{"compound": "Sr4GeTeI2", "space_group": "P2/m", "method": "HISS", "calculated E_g [eV]": 0.8}
{"compound": "(10-12)-oriented LuScTe2 surface", "space_group": "P-3m1", "method": "r2SCAN+rVV10", "surface formation energy [J/m²]": 0.9}
{"compound": "HfMo2", "space_group": "P63/mmc", "method": "r2SCAN+DMFT at 600 K with a fixed double counting", "magnetic-ion share of the DMFT DOS at the gap edge where that share is smaller (0 if gapless or if a wide band sets the gap) [%]": 0.00}
{"compound": "Na3PaV2Te6", "space_group": "C2/m", "method": "r2SCAN+rVV10", "electron effective mass m_n* (density of states) [m_0]": 16, "effective density of states at the conduction band edge at room temperature [per cm³]": 1.5e+21, "gap to the next-higher conduction band in the same spin channel [eV]": 0.18, "absolute energy difference between the majority- and minority-spin conduction band edges [eV]": 0.30, "effective mass (holes) [m_0]": 10, "DOS effective mass m*_DOS (holes) [m_0]": 8.8}
{"compound": "(1 0 0)-oriented Mg2Te3O8 surface", "space_group": "C2/c", "system": "top layer half a plane of O, then half a plane of Te, half a plane of O and O", "method": "r²SCAN", "calculated band gap at the surface [eV]": 3.36}
{"compound": "Tl2TiF6", "space_group": "P-3m1", "method": "r²SCAN", "volume per atom [Å^3/atom]": 16}
{"compound": "YMg5Ni2", "space_group": "Immm", "method": "r²SCAN", "real dielectric function ε_1(633 nm)": -8.5, "imaginary part of the dielectric function at 633 nm": 18}
{"compound": "C12H36Br2P4Tc", "space_group": "I-42m", "method": "r2SCAN+rVV10", "technetium 4d occupation number per atom": 6.2, "occupied Tc 4d band centre relative to the VBM [eV]": -1.96, "carbon 2p occupation number per atom": 3.6, "phosphorus 3p occupation number per atom": 2.9, "hydrogen 1s occupation number per atom": 0.6, "occupied H 1s band centre relative to the VBM [eV]": -6.57}
{"compound": "Y2PtAg", "space_group": "P4/mmm", "method": "PBEsol", "E_form [eV per atom]": -0.8}
{"compound": "Hf2NbVGe2", "space_group": "Immm", "method": "r²SCAN", "germanium 4s occupation number per atom": 1.3, "occupied Ge 4s band center relative to the Fermi level [eV]": -9.37, "germanium 4p occupation number per atom": 3.1, "occupied Ge 4p band center relative to the Fermi level [eV]": -3.25}
{"compound": "ordered CuInTe1.5S0.5", "space_group": "C2", "method": "r2SCAN+SOC", "remark": "The undoped crystal's own electrons and holes change the coefficient by 10 μV/K or more up to 10¹⁸ per cm³ at 600 K and up to 10¹⁹ at 900 K, and the second set's often at heavier doping and lower temperature too. Those values, of which some even have their sign reversed, hang on the gap, and on giving electrons and holes the same relaxation time. r2SCAN usually makes a gap too narrow. HSE06 gives these bands a gap of 0.85 eV", "undoped Seebeck coefficient along the third-best conducting direction at room temperature [μV K⁻¹]": -450, "undoped Seebeck coefficient along the third-best conducting direction at 600 K [μV K⁻¹]": -212, "undoped Seebeck coefficient along the third-best conducting direction at 900 K [μV K⁻¹]": -137}
{"compound": "FeGeAl", "space_group": "I4mm", "method": "LDA", "volume per atom [Å^3/atom]": 12}
{"compound": "Cs3K2AgSb2", "space_group": "R-3m", "system": "-1.5% (0001) biaxial strain", "method": "PBEsol", "lowest zone-center optical phonon frequency (negative if imaginary) [cm⁻¹]": 37.48}
{"compound": "Zr3Rh4Si4", "space_group": "Immm", "method": "r²SCAN", "volume per atom [Å^3/atom]": 16}
{"compound": "diamond cubic silicon", "system": "Na interstitial defect", "method": "HSE06", "remark": "shallow levels aren't counted", "lowest-energy charge state throughout the bandgap [e]": 1}
{"compound": "YCuMo2O8", "space_group": "P-1", "method": "PET-OMat-S (machine-learned potential)", "elastic Debye temperature θ_D [K]": 411.4}
{"compound": "ordered LiTa0.75Nb0.25O3", "space_group": "R3", "method": "r²SCAN", "volume per atom [Å^3/atom]": 11}
{"compound": "MgAu8Ga2", "space_group": "P-1", "system": "neutral Ga-on-Au antisite (site 4 of 4), 33-atom cell, μ_i = μ_i(pure element)", "method": "MS-B86bl", "remark": "doubtful: it includes the strain energy of another functional's geometry", "ΔE_f [eV]": 0.1}
{"compound": "VRh3Zn2", "space_group": "P4/mmm", "method": "r²SCAN", "DOS(E_F) [per eV per atom]": 0.42}
{"compound": "NaAsP2O8", "space_group": "C2/m", "method": "r2SCAN shifted to the HSE06 gap", "index of refraction at 30° to the a-axis for a wavelength of 589 nm": 1.65, "refractive index along the b axis at 589 nm": 1.67, "refractive index at 589 nm at 28° to the c axis": 1.72}
{"compound": "Sc2O2BrCl", "space_group": "Pmm2", "method": "r²SCAN", "phonon-induced slope of E_g(T) at room temperature without thermal expansion [meV/K]": -0.87, "electron-phonon zero-point renormalization of the band gap (fixed lattice) [meV]": -454, "fixed-lattice el-ph ΔE_g(300 K) including ZPR [meV]": -624}
{"compound": "MgVSiO4", "space_group": "Imma", "method": "r2SCAN+U", "E_form [eV per atom]": -2.9}
{"compound": "lithium titanium pyrophosphate", "space_group": "P21", "method": "r2SCAN+U", "effective density of states at the valence band edge at room temperature [per cm³]": 1e+21, "splitting between the top valence band and the next same-spin band [eV]": 0.00, "separation of the valence-band edges of the two spin channels [eV]": 2.55}
{"compound": "Na4Cr3UO14", "space_group": "P-1", "method": "r²SCAN", "EFG tensor eigenvalue V_zz for U [×10²¹ V/m²]": 100, "asymmetry parameter of the electric field gradient at U": 0.11}
{"compound": "PbGeS3", "space_group": "P-31m", "method": "rev-vdW-DF2", "remark": "doubtful", "density of states N(E) averaged over approximately E_F ± 0.2 eV [states/eV per atom]": 0.525}
{"compound": "Cu2O(PO4)", "space_group": "Pnnm", "method": "HSE06", "high-frequency dielectric constant": 5.85, "refraction index": 2.42, "birefringence δ": 0.707, "electronic zero-frequency reflectivity R(0)": 0.172, "electronic polarizability α_e [Å³ per formula unit]": 14.2}
{"compound": "ZrSn2Se6", "space_group": "C2/m", "method": "HSE06+D3(BJ)", "calculated minimum direct band gap [eV]": 1.021}
{"compound": "(1 0 1)-oriented Ba2Sr4Bi3O2 surface", "space_group": "I4/mmm", "system": "slab thickness = 9.9 Å", "method": "r²SCAN", "vacuum work function [eV]": 2.8}
{"compound": "KPrP4O12", "space_group": "P21", "method": "r²SCAN", "Pugh ratio (K/G)": 1.32, "longitudinal acoustic velocity [km s⁻¹]": 5.35, "speed of sound (transverse waves) [km s⁻¹]": 3.29, "mean sound velocity v_m [km s⁻¹]": 3.63, "T_D [K]": 449, "minimum lattice contribution to the thermal conductivity [W/(m K)]": 1.1}
{"compound": "BaPaMoO6", "space_group": "P-31c", "method": "r²SCAN", "modulus of the Mo atomic spin moment with SO coupling [Bohr magnetons]": 0.50, "spin contribution to the total magnetic moment with SOC [μB per formula unit]": 0.99}
{"compound": "ZrRuGa5", "space_group": "P4/mmm", "method": "r²SCAN", "K_0 [GPa]": 120}
{"compound": "InGaS3", "space_group": "Cmc21", "system": "Ga-site Si, under the most favorable growth conditions for the defect", "method": "r2SCAN+rVV10 with HSE06 band edges", "remark": "further charges may be stable", "formation energy (E_F = E_g/2) [eV]": -0.16}